| formula | space group | functional | remark | ΔH<sub>mix</sub> relative to RbSc<sub>5</sub>Te<sub>8</sub> (C2/m) and RbSc<sub>5</sub>Se<sub>8</sub> (C2/m) [meV atom⁻¹] |
|---|---|---|---|---|
| RbSc5Te4Se4 | Cm | LDA | doubtful: it includes the strain energy of another functional's geometry | 12.44 |